monoclinic LaRuF₇ [P2₁/c]
functional: r2SCAN+rVV10
unit cell volume: 495.0 Å³
number of atoms in the cell: 36

monoclinic BAlAsSb [Cm]
functional: DFT-PBEsol
cell volume V (16 atoms): 329.3 Å³

AuAgSb4 [P2/m]
functional: DFT-HSE06
unit-cell volume (6 atoms): 150.8 Å³

tetragonal Co₈Mn₇CrS₁₆ [P4̄]
functional: DFT-r2SCAN
conventional cell volume (Z = 1): 621.8 Å³

orthorhombic Ta₃Pb₃C₄Ge₂ [Pmm2]
functional: PET-OMAD-S (machine-learned potential)
volume of the unit cell (12 atoms): 232.2 Å³
volume per atom: 19.35 Å³

monoclinic Ga₃AlO₆ [Cm]
functional: MACE-MPA-0+D3(BJ) (machine-learned potential)
unit cell volume: 209.3 Å³
number of formula units Z: 2

AgSbF6 [R-3]
functional: SevenNet-l3i5 (machine-learned potential)
volume of the unit cell (hexagonal axes): 436.0 Å³
number of formula units Z: 3
volume per atom: 18.17 Å³

monoclinic Al₂TiTe₅ [P2₁/m]
functional: r2SCAN+rVV10
cell volume: 1009 Å³
number of formula units Z: 4